Computed values

| Formula | Space group | Method | Result |
|---|---|---|---|
| Pd12PtAu3 | P4/mmm | DFT (r2SCAN) | electron occupation of the 4d subshell per palladium atom 9.3; occupied Pd 4d band center relative to the Fermi level -2.38 eV; electron occupation of the 5d subshell per platinum atom 8.9; occupied Pt 5d band center relative to the Fermi level -2.97 eV; electron occupation of the 5d subshell per gold atom 9.7; occupied Au 5d band center relative to the Fermi level -3.98 eV |
| Zn2O3H3Cl | Pnma | DFT (r2SCAN) | electron occupation of the 3p subshell per chlorine atom 5.7; occupied Cl 3p band centre relative to the VBM -2.19 eV |